First-principles data

In2GaAl2As5 (R3m); PBE; unit-cell volume (hexagonal axes) 777.8 Å³; number of formula units Z 3
HfTaGeAs3 (Pmm2); PBEsol; conventional cell volume 105.4 Å³; number of atoms in the cell 6
potassium tetrafluoropalladate(II) (K2PdF4) (C2/m); rev-vdW-DF2; unit-cell volume 243.5 Å³; number of formula units Z 2
YOsIr (R-3m); r²SCAN; conventional cell volume (hexagonal axes) 964.4 Å³; number of atoms in the cell 54; volume per atom 17.86 Å³